| formula | space group | method | result |
|---|---|---|---|
| hexagonal Y<sub>3</sub>Cu<sub>11</sub>Si<sub>4</sub> | P6<sub>3</sub>/mmc, hexagonal | r2SCAN | formation energy relative to the convex hull 89 meV atom⁻¹; E<sub>coh</sub> 4.44 eV per atom; Fermi-level density of states 0.34 per eV per atom; Sommerfeld parameter γ from the bare DOS at E<sub>F</sub> 14.2 mJ/(mol K²); density ρ 6.89 g/cc |
| orthorhombic LaMg<sub>2</sub>Pt | Cmcm, orthorhombic | r2SCAN | formation energy relative to the convex hull 0.0 meV atom⁻¹; E<sub>coh</sub> 4.01 eV per atom; Fermi-level density of states 0.52 per eV per atom; Sommerfeld parameter γ from the bare DOS at E<sub>F</sub> 4.88 mJ/(mol K²); density ρ 6.77 g/cc; formation energy E<sub>f</sub> calculated with spin–orbit coupling (SOC) -0.738 eV per atom |
| hexagonal Sc<sub>3</sub>RhPdPtGa<sub>3</sub> | P-6, hexagonal | r2SCAN | formation energy relative to the convex hull 10 meV atom⁻¹; E<sub>coh</sub> 4.97 eV per atom; Fermi-level density of states 0.68 per eV per atom; Sommerfeld parameter γ from the bare DOS at E<sub>F</sub> 14.40 mJ/(mol K²); density ρ 8.14 g/cc; formation energy E<sub>f</sub> calculated with spin–orbit coupling (SOC) -0.992 eV per atom |
| orthorhombic RuPt | Pmmn, orthorhombic | r2SCAN | formation energy relative to the convex hull 34 meV atom⁻¹; E<sub>coh</sub> 5.99 eV per atom; Fermi-level density of states 0.86 per eV per atom; Sommerfeld parameter γ from the bare DOS at E<sub>F</sub> 4.08 mJ/(mol K²); density ρ 17.1 g/cc; formation energy E<sub>f</sub> calculated with spin–orbit coupling (SOC) 0.001 eV per atom |
| Ni9Zn2Sn | P4/mmm | r2SCAN | formation energy relative to the convex hull 26 meV atom⁻¹; E<sub>coh</sub> 4.11 eV per atom; Fermi-level density of states 0.67 per eV per atom; Sommerfeld parameter γ from the bare DOS at E<sub>F</sub> 18.8 mJ/(mol K²); density ρ 9.32 g/cc; formation energy E<sub>f</sub> calculated with spin–orbit coupling (SOC) -0.103 eV per atom |
| Ti4V2Mo | R-3m | r2SCAN | formation energy relative to the convex hull 28 meV atom⁻¹; E<sub>coh</sub> 4.83 eV per atom; Fermi-level density of states 0.66 per eV per atom; Sommerfeld parameter γ from the bare DOS at E<sub>F</sub> 10.85 mJ/(mol K²); density ρ 5.77 g/cc |
| tetragonal Sc<sub>6</sub>NiRu | I4/mmm, tetragonal | r2SCAN | formation energy relative to the convex hull 63 meV atom⁻¹; E<sub>coh</sub> 4.65 eV per atom; Fermi-level density of states 0.68 per eV per atom; Sommerfeld parameter γ from the bare DOS at E<sub>F</sub> 12.72 mJ/(mol K²); density ρ 4.32 g/cc |
| monoclinic SmCoC<sub>2</sub> | Cc, monoclinic | r2SCAN | formation energy relative to the convex hull 0.0 meV atom⁻¹; Fermi-level density of states 0.16 per eV per atom; Sommerfeld parameter γ from the bare DOS at E<sub>F</sub> 1.52 mJ/(mol K²); density ρ 7.75 g/cc; total mag. moment w/o 4f contribution 0.00 μB per formula unit |